[r2SCAN with HSE06's shift] glassy germanium-arsenic-antimony-tellurium (11 at.% Ge, 13 at.% As, 5 at.% Sb and 71 at.% Te) (remark: a learned potential made the glass): refractive index at 1550 nm = 4.632
[r2SCAN] SrPd₂As₂ in P4/nmm, tetragonal: bulk modulus = 96 GPa
[HSE06 + SOC] CaZrN₂ in R-3m, rhombohedral: undoped carriers of each sign (900 K) = 1.4e+16 per cm³
[HSE06] Ba₈Ag₂AsP in C2/m, monoclinic (remark: doubtful: it includes the strain energy of another functional's geometry): energy of mixing from Ba4AgP and Ba4AgAs in the P2/m structure = 0.196 meV/atom
[r2SCAN+rVV10] Ba4SnSbO in Cmcm: mean Bader charge (Ba) = 1.27 e, mean Bader charge (Sn) = -1.73 e, mean Bader charge (Sb) = -1.89 e, mean Bader charge (O) = -1.48 e
[HSE06+D3] Bi₂PoSe₂ in R-3m, rhombohedral: formation energy = -0.27 eV per atom
[QSGW] zinc-blende BeSe in F-43m, on the r2SCAN structure: calculated band gap = 4.72 eV [expt.: band gap = 4.3 eV (adamantine, 300 K)]
[r2SCAN and r2SCAN+rVV10] Zn₂In₂S₅ in P6₃mc, hexagonal: highest polar longitudinal frequency = 410 cm-1
[HSE06] Ba₄PtTi₂O₁₀ in Cmce, orthorhombic, O vacancy defect (v_{O}), site 8f at 0 0.23 0.35 (remark: further charges may be stable): transition level above valence band (+2/+1) = 2.27 eV, transition level below conduction band (+2/+1) = 1.44 eV, transition level above valence band (+1/0) = 2.33 eV, transition level below conduction band (+1/0) = 1.37 eV
[r2SCAN] Sc₇Sb in Fm-3m, cubic: elastic constant (C11) = 80.5 GPa, elastic constant (C12) = 50.7 GPa, elastic constant (C44) = 48.8 GPa
[r2SCAN+rVV10] Rb₃I₂Cl in P-3m1, trigonal (remark: without LO-TO splitting): highest zone-center phonon frequency = 129 cm⁻¹
[HSE06] Ca₂PbCuF₈ in P-1, triclinic: calculated band gap = 3.94 eV